{"compound": "I4̄2d AgInSe₂(110)/F4̄3m InAs(110)", "method": "r2SCAN+rVV10 with HSE06 band edges", "valence band lineup (AgInSe₂ measured from InAs) [eV]": -0.459, "conduction band lineup (AgInSe₂ measured from InAs) [eV]": 0.133}
{"compound": "Sn3Ta7O20", "space_group": "Cc", "method": "DFT (r2SCAN)", "enthalpy of formation [eV/atom]": -2.74}
{"compound": "ordered Sn₁.₅Si₂.₅C₃", "space_group": "No. 160", "method": "DFT (r2SCAN)", "density ρ [g/cm3]": 4.539, "average nearest-neighbor distance ⟨d_NN⟩ [angstrom]": 1.961, "lattice constant a [angstrom]": 3.262, "length of lattice vector c [angstrom]": 67.72, "mean distance d_avg of the 4 nearest atoms from the C site [angstrom]": 1.970}
{"compound": "Na2Cu2Te3", "space_group": "C2/m", "method": "r2SCAN+rVV10", "product of resistivity and electron mean free path along the least favourable axis [×10⁻¹⁶ Ω m²]": 163}
{"compound": "HfNbS₆Zr", "space_group": "No. 149", "system": "ultrathin sheet, 2-layer slab", "method": "r2SCAN+D3(BJ)", "cleavage energy [J m⁻²]": 0.41}
{"compound": "cubic CaTiO3", "space_group": "Pm-3m", "method": "optB86b-vdW", "calculated band-gap energy [eV]": 1.91, "lab value": "CaTiO3 (Pnma): band gap 3.4 eV (n-type)"}
{"compound": "ordered K₂AuI₀.₅Br₀.₅", "space_group": "No. 10", "method": "r2SCAN+rVV10", "NN K–Au separation [angstrom]": 3.28, "NN K–Br separation [angstrom]": 3.32, "NN K–I separation [angstrom]": 3.41}
{"compound": "perovskite CuSeO3", "space_group": "Pnma", "method": "DFT (r2SCAN)", "average on-site force constant of Cu [N/m]": 180, "average on-site force constant of Se [N/m]": 497, "average on-site force constant of O [N/m]": 222}